distrontium germanide (Sr2Ge) in Fm-3m | AM05 | electron effective mass: 0.15 m_e
Rb2MgThSe4 in P2/m | r²SCAN+rVV10 | electron effective mass: 0.80 m_e